DFT results

With rVV10, we obtain for C10H2I2O2S2 (space group P2_1/c, no. 14) an electron effective mass of 2.42 mₑ. With r²SCAN, we obtain for AgSb2F11 (space group I4/mcm, no. 140) a single-crystal elastic constant C11 of 57.4 GPa, a single-crystal elastic constant C12 of 33.3 GPa, a single-crystal elastic constant C13 of 14.3 GPa, a single-crystal elastic constant C33 of 42.4 GPa, a single-crystal elastic constant C44 of 1.2 GPa and a single-crystal elastic constant C66 of 23.6 GPa. With r²SCAN, we obtain for dhcp palladium an electronic density of states at the Fermi level N(EF) of 1.31 per eV per atom. With r²SCAN+rVV10, we obtain for monoclinic Ni3Sn4(001) deposited on tetragonal TiAlN2(001) [rock salt (100)] a work of separation of 2.23 J/m^2, a shortest interatomic distance across the interface of 1.98 angstrom and a work function of the film minus that of the substrate of 2.74 eV. Calculations on Cs2CaSnO4 (space group P-1) (P-1 order) with HSE12s yield a computed bandgap of 4.19 eV. Calculations on BaPd2As2 (space group P4/mmm) with r²SCAN yield an atomic volume of 22.3 Å^3/atom. Calculations on SnZn5Pr2 (space group Cmcm, no. 63) with r²SCAN yield a real relative permittivity (n² − k²) at 633 nm of -0.57 and an imaginary relative permittivity (2nk) at 633 nm of 18. With HSE, we obtain for AgGa4Te7 (space group Pmn21) a computed direct gap Eg^dir of 0.65 eV. With HSE, we obtain for C10H12I8N2Te (space group C2/c, no. 15) a computed direct gap Eg^dir of 1.53 eV, a computed energy gap including spin-orbit interaction of 1.33 eV and a computed smallest same-k valence-to-conduction gap with SOC of 1.36 eV. With r²SCAN with HSE06 band edges, we obtain for an O self-interstitial in breyite (calcium metasilicate) (space group P-1, no. 2) (at the chemical potential limit most favorable to the defect) a defect formation energy at mid-gap of 2.20 eV. With PBEsol+DMFT, we obtain for VHfCo2 (space group P4/mmm, no. 123) a largest local d moment surviving at long times in the paramagnet of 1.127 μ_B, a largest instantaneous d-shell moment m_inst of 2.189 μ_B and a quasiparticle mass renormalization of 2.275. With r²SCAN, we obtain for In8ZnMg2 (space group P4/mmm, no. 123) a shear modulus μ of 7.2 GPa, a Young's modulus of 20.4 GPa, a Poisson coefficient of 0.42, a mass density of 6.45 g/cm3, a bulk modulus of 45.1 GPa and a universal anisotropy index (5G_V/GR + KV/KR − 6) of 1.9. Calculations on Sn2Ga2Y (space group Cmcm, no. 63) with r²SCAN yield a bare intraband plasma frequency ħω_p of 5.44 eV, a minimum unscreened plasma energy over polarizations of 4.17 eV, a lowest-energy plasmon of 13.83 eV, a plasmonic quality factor −ε1/ε2 at 633 nm of 0.64, an absorptance averaged over the solar spectrum in the opaque limit of 24 % and a visible light transmittance of a 10 nm film of 13 %. With r²SCAN, we obtain for Pt3PdCr (space group C2/m, no. 12) a DOS(EF) (with SOC) of 0.94 per eV per atom. Calculations on monoclinic As2Se3 (space group P21/c) with HSE06 + spin-orbit coupling yield a Seebeck coefficient at zero doping and T = 900 K of 2 uV/K. With HSE, we obtain for RbNiAsCl6 (space group P312) a largest unsigned sphere-projected magnetic moment among nickel sites of 1.70 μ_B.